r2SCAN run on Ni₅Sb (#67) finished: resistivity–mean free path product along the worst axis = 29.4 ×10⁻¹⁶ Ω m²
r²SCAN with HSE06 band edges run on Al₄Bi₂O₉ (#55), Cl substitutional on O, 2d position, fractional coordinates 0, 0.5, 0.5 (remark: further charges may be stable) finished: donor level (+/0) above E_v = 3.69 eV, donor level (+/0) below E_c = 0.41 eV
r2SCAN run on Al₂HfSc (#65) finished: imaginary part of the dielectric constant due to interband transitions at 3 eV = 13, imaginary part of the dielectric constant due to interband transitions at 5 eV = 9.2
r2SCAN run on NiCoTi₄As₂ (#6) finished: nearest-neighbour Ni–As distance = 2.35 angstrom, nearest-neighbour Co–As distance = 2.39 angstrom, nearest-neighbour Ti–Co distance = 2.40 angstrom, nearest-neighbour Ti–Ni distance = 2.51 angstrom
r²SCAN+U run on VNiO₄ (#12) finished: phonon contribution to the Helmholtz free energy (T = 50 K) = 75 meV/atom, phonon contribution to the Helmholtz free energy (T = 100 K) = 74 meV/atom, phonon contribution to the Helmholtz free energy (T = 200 K) = 67 meV/atom, phonon contribution to the Helmholtz free energy (T = 298 K) = 53 meV/atom, phonon contribution to the Helmholtz free energy (T = 600 K) = -24 meV/atom, phonon contribution to the Helmholtz free energy (T = 1000 K) = -181 meV/atom
r²SCAN+rVV10 run on La4RuTe3 (P2/c) finished: nearest-neighbour La–Ru distance = 2.64 angstrom, nearest-neighbour La–Te distance = 3.20 angstrom
r²SCAN+rVV10 with HSE06 band edges run on monoclinic gallium telluride (#12), H interstitial, in the growth regime where the defect forms most readily finished: defect formation energy at the valence band maximum (q = +1) = 0.92 eV, defect formation energy at the valence band maximum (q = 0) = 2.22 eV, defect formation energy at the valence band maximum (q = -1) = 2.57 eV
r²SCAN with HSE06 band edges run on Ge₂ON₂ (#36), C substitutional on O, μ_i fixed by the host's decomposition phases (remark: further charges may be stable) finished: midgap formation energy = 3.44 eV
r²SCAN+rVV10 run on FeBa₂O₃ (#71) finished: magnetic moment per atom = 0.7 μ_B/atom
r²SCAN+rVV10 run on HfTi4S10 (C2/m), +1.6% biaxial strain in the (001) plane, other dimensions held finished: ⟨d_NN⟩ = 2.434 angstrom, distance from sulfur to the closest atom in its first coordination shell = 2.408 angstrom, maximum distance from S to its first-shell neighbors = 2.538 angstrom
r2SCAN run on Ba2CuSi2O7 (P-421m), Cu 2p core level, reference: copper, in space group 225 (remark: Divalent Cu's line probably comes out about 2 eV too low, so even the shift's sign may be wrong) finished: initial-state component of the XPS chemical shift = -1.15 eV
r2SCAN run on Zr₅HfC₄ (#12) finished: B_0 = 164 GPa
r2SCAN run on MgCaGeO₄ olivine finished: self-trapping energy of the hole polaron = 0.76 eV, ε_STH − ε_VBM = 2.01 eV
r2SCAN run on Sc₆P₂Se₃S (#12) finished: atomic volume = 19 Å³/atom
LDA run on TlCaSCl, nanosheet, bilayer, parallel stacking, Tl over Cl (remark: doubtful) finished: ionisation energy = 7.2 eV
r2SCAN run on Ti2Ni2GeSb (I-42d), at 300 K finished: median mean free path of heat-carrying phonons = 57 nm, median phonon group velocity (heat-carrying modes) = 3.1 km s⁻¹, κ-weighted median phonon relaxation time = 14 ps